DFT results

r2SCAN+rVV10 predicts that Eu3O(OH)4 [P-3m1, No. 164] has a sunlight absorbed by an opaque piece of 85 %, a daylight through a 10 nm film of 81 %, a width of hyperbolic range of 0.00 eV and a mean interband ε2 from 800 to 2500 nm of 4.3.

r2SCAN+U gives TiO [P-6m2, No. 187] a sunlight absorbed by an opaque piece of 50 %, a daylight through a 10 nm film of 15 %, a width of hyperbolic range of 1.07 eV and a mean interband ε2 from 800 to 2500 nm of 10.

r2SCAN predicts that HfRhAs [Pnma, No. 62] has a sunlight absorbed by an opaque piece of 47 %, a daylight through a 10 nm film of 21 %, a width of hyperbolic range of 0.00 eV and a mean interband ε2 from 800 to 2500 nm of 24.

r2SCAN+rVV10 predicts that Y2Ti2O5Te2 [I4/mmm, No. 139] has a sunlight absorbed by an opaque piece of 76 %, a daylight through a 10 nm film of 63 %, a width of hyperbolic range of 0.33 eV and a mean interband ε2 from 800 to 2500 nm of 0.73.

r2SCAN+rVV10 predicts that CuInZrTe2Se [Cmcm] has a sunlight absorbed by an opaque piece of 55 %, a daylight through a 10 nm film of 25 %, a width of hyperbolic range of 0.00 eV and a mean interband ε2 from 800 to 2500 nm of 11.

r2SCAN+rVV10 predicts that BaCaSb4 [Pm, No. 6] has a sunlight absorbed by an opaque piece of 53 %, a daylight through a 10 nm film of 22 %, a width of hyperbolic range of 0.00 eV and a mean interband ε2 from 800 to 2500 nm of 15.

r2SCAN predicts that NaSiP [Cmcm, No. 63] has a sunlight absorbed by an opaque piece of 71 %, a daylight through a 10 nm film of 74 %, a width of hyperbolic range of 0.50 eV and a mean interband ε2 from 800 to 2500 nm of 5.1.

r2SCAN+rVV10 gives La3Bi2Sb [Immm] a sunlight absorbed by an opaque piece of 61 %, a daylight through a 10 nm film of 37 %, a width of hyperbolic range of 0.00 eV and a mean interband ε2 from 800 to 2500 nm of 11.

r2SCAN predicts that CrGa4 [Im-3m] has a sunlight absorbed by an opaque piece of 53 %, a daylight through a 10 nm film of 17 % and a mean interband ε2 from 800 to 2500 nm of 14.